[PBEsol+DMFT] NbAg5 (P4/mmm, No. 123): electronic specific heat coefficient Cel/T = 7.992 mJ/(mol K²)
[PBEsol+DMFT] Ru2Ir3Co2 (100) (C2/m, No. 12), thickness t = 4.3 Å: electronic specific heat coefficient Cel/T = 80.50 mJ/(mol K²)
[PBEsol+DMFT] Ti5Mo3 (P4/mmm, No. 123), ε = -2.25% along [001], all other strain components zero: electronic specific heat coefficient Cel/T = 35.496 mJ/(mol K²)
[PBEsol+DMFT] CaF2-type nickel disilicide (NiSi2), under biaxial strain of +2.4% in the (111) plane: electronic specific heat coefficient Cel/T = 2.262 mJ/(mol K²)